Q: What does r2SCAN+SOC give for BiSbTe2S (space group R3m) (remark: The undoped crystal's own electrons and holes change the coefficient by 10 μV/K or more up to 10¹⁸ per cm³ at 300 K, up to 10¹⁹ at 600 K and up to 10²⁰ at 900 K, and the second set's often at heavier doping and lower temperature too. Those values hang on the gap, and on giving electrons and holes the same relaxation time. r2SCAN usually makes a gap too narrow. HSE06 gives these bands a gap of 0.05 eV)?
A: The undoped conductivity over relaxation time (a, 600 K) is 0.96 ×10¹⁸ per Ω m s, the undoped conductivity over relaxation time (a, 900 K) is 3.0 ×10¹⁸ per Ω m s, the undoped conductivity over relaxation time (c, 600 K) is 0.29 ×10¹⁸ per Ω m s and the undoped conductivity over relaxation time (c, 900 K) is 0.82 ×10¹⁸ per Ω m s.